Q: What does GGA-PBEsol give for InS4Se4Ta4 (space group F-43m, No. 216)?
A: The electronic DOS in a window of about ±0.4 eV centered on the Fermi energy is 0.546 states/eV per atom.

Q: What does HISS give for AuInSn (space group Cm)?
A: The electronic DOS in a window of about ±0.4 eV centered on the Fermi energy is 0.309 states/eV per atom.

Q: What does MGGAC give for CaMg8Rh4 (space group C2/m, No. 12)?
A: The electronic DOS in a window of about ±0.4 eV centered on the Fermi energy is 0.478 states/eV per atom.

Task: estimate the r²SCAN+D3(BJ)-ATM result for a carbon-for-nitrogen substitution (site 1 of 8) in N2TiZr (space group P4mm, No. 99) (C doping level: 12.5%).
Answer: electronic DOS in a window of about ±0.4 eV centered on the Fermi energy 0.393 states/eV per atom

Q: What does r²SCAN+D3(BJ) give for NbS4Ta (space group P-6m2, No. 187) (superlattice period 3 + 3)?
A: The electronic DOS in a window of about ±0.4 eV centered on the Fermi energy is 0.653 states/eV per atom.

Q: What does PBEsol+SOC give for Cu2HfMn2Zn (space group Imm2, No. 44)?
A: The electronic DOS in a window of about ±0.4 eV centered on the Fermi energy is 0.848 states/eV per atom.

Task: estimate the GGA-PBEsol result for a neutral germanium vacancy (site 1 of 5) in Ge7Sn (space group C2/m, No. 12) (supercell of 32 atoms).
Answer: electronic DOS in a window of about ±0.4 eV centered on the Fermi energy 0.207 states/eV per atom

Q: What does HSE give for a zinc-for-gold substitution (site 2 of 4) in Au9PdPt2 (space group P4/mmm, No. 123) (substitution level 1/18)?
A: The electronic DOS in a window of about ±0.4 eV centered on the Fermi energy is 0.248 states/eV per atom.

Q: What does optB86b-vdW give for a silver-for-palladium substitution in Cu2Hf2Pd (space group P4/mbm, No. 127) (substitution level 1/6)?
A: The electronic DOS in a window of about ±0.4 eV centered on the Fermi energy is 0.806 states/eV per atom.

Task: estimate the HSE12s result for Co6GaSn4Zn (space group P6/mmm, No. 191) (at the lattice parameters of Co6ZnGaGe4).
Answer: electronic DOS in a window of about ±0.4 eV centered on the Fermi energy 0.336 states/eV per atom, spin polarization P close to the Fermi level -22.17 % and maximum site-projected spin moment 1.863 μ_B

Q: What does N12 give for a neutral zirconium vacancy in CoNiZr4 (space group I422, No. 97) (supercell of 24 atoms)?
A: The electronic DOS in a window of about ±0.4 eV centered on the Fermi energy is 1.245 states/eV per atom.

Task: estimate the HSE result for Ga2In5N8Sb (space group P3m1, No. 156).
Answer: electronic DOS in a window of about ±0.4 eV centered on the Fermi energy 0.070 states/eV per atom

Q: What does LAK give for AsBBi3Ga3 (space group Cm, No. 8)?
A: The electronic DOS in a window of about ±0.4 eV centered on the Fermi energy is 0.049 states/eV per atom.

Q: What does SG4 give for rocksalt ScSe (space group Fm-3m, No. 225)?
A: The electronic DOS in a window of about ±0.4 eV centered on the Fermi energy is 0.606 states/eV per atom.

Task: estimate the GGA-PBEsol result for a neutral Ru vacancy in RuCuAl6 (space group P2/m) (32-atom cell).
Answer: electronic DOS in a window of about ±0.4 eV centered on the Fermi energy 0.429 states/eV per atom

Task: estimate the rSCAN result for Ru substituting for Ir in IrO2 (space group P42/mnm) (1 in 8).
Answer: electronic DOS in a window of about ±0.4 eV centered on the Fermi energy 0.467 states/eV per atom

Task: estimate the GGA-PBEsol result for MoWN2 (space group P-6m2) (at 5 GPa).
Answer: electronic DOS in a window of about ±0.4 eV centered on the Fermi energy 0.531 states/eV per atom

Q: What does r²SCAN+D3(BJ) give for HfSbTe4 (space group C2, No. 5)?
A: The electronic DOS in a window of about ±0.4 eV centered on the Fermi energy is 0.453 states/eV per atom and the energy difference ΔE with respect to the C2/m arrangement having 67% dissimilar-atom pairs is 3.655 meV atom⁻¹.

Q: What does rVV10 give for CdO8Sn7 (space group Pmm2, No. 25)?
A: The electronic DOS in a window of about ±0.4 eV centered on the Fermi energy is 0.107 states/eV per atom, the modulus of rigidity (Hill average) is 13.85 GPa, the polycrystalline Young's modulus (Hill) is 36.34 GPa and the ν (Hill average) is 0.312.

Task: estimate the SOGGA result for a neutral Cu vacancy (6-fold site) in MgCu5 (space group F-43m) (48-atom cell).
Answer: electronic DOS in a window of about ±0.4 eV centered on the Fermi energy 0.359 states/eV per atom

Q: What does rev-vdW-DF2 give for Cr2Te2BrI (space group Pmm2) (spins ferromagnetic)?
A: The electronic DOS in a window of about ±0.4 eV centered on the Fermi energy is 0.308 states/eV per atom, the spin polarization P close to the Fermi level is 72.18 % and the maximum site-projected spin moment is 3.090 μ_B.

Q: What does LDA give for a zirconium-for-uranium substitution in Ru2Si2U (space group C2/m, No. 12) (substitution level 1/6)?
A: The electronic DOS in a window of about ±0.4 eV centered on the Fermi energy is 1.246 states/eV per atom, the spin polarization P close to the Fermi level is 10.08 %, the net spin magnetic moment per cell is 1.289 μ_B and the maximum site-projected spin moment is 1.404 μ_B.

Task: estimate the WC result for a bismuth-for-tin substitution (site 3 of 3) in Se7Sn5 (space group C2/m, No. 12) (Bi doping level: 20%).
Answer: electronic DOS in a window of about ±0.4 eV centered on the Fermi energy 0.328 states/eV per atom

Q: What does HSE give for Au4S3 (space group I41/amd, No. 141) (at the lattice parameters of Cu4S3)?
A: The electronic DOS in a window of about ±0.4 eV centered on the Fermi energy is 0.337 states/eV per atom.